Calculations on ScN2H6Br3 (P-1, #2) with r²SCAN+rVV10 yield an average electron effective mass of 4.50 mₑ.

Calculations on CdMg7Ge4O16 (P2/m, #10) (two solute atoms far from each other) with r²SCAN+SOC (remark: doubtful: it includes the strain energy of another functional's geometry) yield a pair binding energy (negative = bound) of 0.057 eV.

With r2SCAN meta-GGA, we obtain for Sr2MnRh4As3 (strontium manganese rhodium arsenide) (P-4m2, #115) a number of 4p electrons per arsenic atom in filled states of 3.8 and a DOS-weighted average of E − EF over occupied As 4p states of -4.13 eV.

With a dielectric-dependent hybrid with spin–orbit coupling, we obtain for a β-Al0.25In0.25Ga1.5O3/β-AlxIn1−xGaO3 (x = 0.5) heterostructure, coherently strained to (−201)-oriented β-Al0.25In0.25Ga1.5O3 a CBM of β-Al0.5In0.5GaO3 relative to β-Al0.25In0.25Ga1.5O3 of 0.0564 eV, a computed band gap of β-Al0.25In0.25Ga1.5O3 of 4.95 eV and a computed band gap of β-Al0.5In0.5GaO3 of 4.75 eV.

With r2SCAN meta-GGA, we obtain for TiAuSn (P63mc) a shortest Au–Sn distance of 2.69 Å and a shortest Ti–Au distance of 2.90 Å.

Calculations on intermetallic CaLa2In (P4/mmm, #123) with r2SCAN meta-GGA yield a real part of the dielectric function at 633 nm of -4.4 and an imaginary permittivity ε″ at 633 nm of 16.

With HSE06 hybrid DFT, we obtain for MgCd2P2O8 (P-1, #2) a computed minimum direct band gap of 4.99 eV and a computed Eg (with SOC) of 4.85 eV.

With r²SCAN shifted to the HSE06 gap, we obtain for InP4N7 (Pmn21) an optical absorption edge at 1 μm⁻¹ (direct transitions only) of 3.98 eV, a computed absorption onset relative to the band gap of 0.21 eV, an optical absorption edge at 10 μm⁻¹ (direct transitions only) of 4.20 eV, an absorption coefficient at 589 nm from direct transitions of 0.00 per μm and an ideal solar cell efficiency η (thickness L = 0.5 μm, direct absorption) of 0.1 %.

With r2SCAN meta-GGA, we obtain for intermetallic V7Ga3 (C2/m, #12) a stiffness matrix element C44 of 51.6 GPa, a stiffness matrix element C55 of 81.4 GPa, a stiffness matrix element C66 of 111 GPa, a stiffness matrix element C15 of 33.4 GPa, a stiffness matrix element C25 of -9.7 GPa and a stiffness matrix element C35 of -32.6 GPa.

Calculations on intermetallic VW4Mo3 (Immm, #71) with r2SCAN meta-GGA yield a DOS at the Fermi level of 0.43 per eV per atom.

Calculations on CaMn4C3 (P4/mmm) (double counting: fixed, bands: pbesol, kelvin: 600) with PBEsol+DMFT at 600 K with a fixed double counting, paramagnetic yield a DMFT spectral gap in the paramagnetic state of 0.0 eV, a correlation-induced mass enhancement calculated with DMFT of 2.37, a Sommerfeld constant per formula unit calculated within DMFT of 49.0 mJ/(mol K²), a largest long-time local moment (z component, paramagnetic DMFT) of 1.06 Bohr magnetons and a largest unscreened (instantaneous) local moment along one axis within DMFT of 2.18 Bohr magnetons.

Calculations on CdS (P42/mnm) (-1.2% uniaxial strain along [110]) with DFT (PBEsol) (remark: doubtful) yield a mean clamped-ion dielectric constant of 5.941 and a directionally averaged long-wavelength refractive index of 2.437. As measured, unstrained CdS (phase not stated) has a refractive index of 2.5 (average index, visible). As measured, unstrained CdS (wurtzite, P63mc) has an electronic permittivity of 5.4.

Calculations on F on O's site in Y3ScO6 (Ia-3) (in the growth that favours it most) with r²SCAN with HSE06 band edges yield an energy of formation for net charge +1 with the electron chemical potential at the VBM of -4.27 eV.

Calculations on CaThB8 (calcium thorium boride) (Cmmm, #65) with r2SCAN meta-GGA yield a DOS at the Fermi level of 0.16 per eV per atom.

Calculations on Ga2BiAs (gallium bismuth arsenide) (I-42d, #122) with r²SCAN+rVV10 yield a real part of the dielectric function at 633 nm of 12 and an imaginary permittivity ε″ at 633 nm of 17.

With DFT (PBEsol), we obtain for N substituting for O (site 1 of 5) in CdZn7O8 (Pmm2) (1 in 16) (remark: doubtful) a total spin magnetic moment of the cell of 0.233 Bohr magnetons and a maximum spin magnetic moment on a single atom of 0.090 Bohr magnetons.

With r2SCAN meta-GGA, we obtain for TaMgLaCaO6 (Pc, #7) a stiffness matrix element C11 of 276 GPa, a stiffness matrix element C12 of 101 GPa, a stiffness matrix element C13 of 107 GPa, a stiffness matrix element C22 of 244 GPa, a stiffness matrix element C23 of 98.6 GPa and a stiffness matrix element C33 of 253 GPa.

Calculations on PbAs2O6 (P-31m, #162) with r²SCAN+rVV10 yield a total magnetic moment per atom of 0.00 μ_B/atom.

With HSE06 hybrid DFT, we obtain for Ga2GeO5 (Cmcm, #63) a computed band gap of 4.49 eV.

Calculations on CdCu2GeSe2S2 (C2, #5) with r2SCAN meta-GGA (remark: signs depend on the cell's orientation) yield a piezoelectric modulus d34 of -3.5 pC/N and a piezoelectric modulus d36 of -3.3 pC/N.

With r²SCAN+rVV10, we obtain for C8H11Cl2NPtSe (P-1, #2) a computed minimum direct band gap of 2.74 eV and a computed Eg (with SOC) of 2.57 eV.

With r²SCAN+rVV10, we obtain for CdAlBiTe (cadmium aluminum bismuth telluride) (R3m, #160) (T = 300 K) a phonon frequency at which cumulative κ_lat reaches 50% of the total of 30 cm⁻¹ and a phonon frequency at which cumulative κ_lat reaches 90% of the total of 62 cm⁻¹.

With r2SCAN meta-GGA, we obtain for SnAg2SiS4 (Pmn21, #31) a powder d_eff of 10.7 pm/V, a max. d_SHG (all polarizations parallel) of 21.4 pm/V and a Miller's delta of 0.046 pm/V.

Calculations on an O-site vacancy (VO) in BaSr2O3 (barium strontium oxide) (Immm, #71) (2d position, fractional coordinates 0.5, 0, 0.5) with r²SCAN with HSE06 band edges (remark: further charges may be stable) yield a PL FWHM (300 K, hole capture, initial charge +1) of 0.46 eV.